First-principles data

Task: estimate the r2SCAN result for AlGe2Sb [I-42d] (+1.6% biaxial strain in the (001) plane, other dimensions held) (remark: without LO-TO splitting).
Answer: top zone-centre optical mode 353 1/cm

Task: estimate the r2SCAN result for FeIr₄Ga₃ [R3].
Answer: magnetic moment per atom 0.6 μB per atom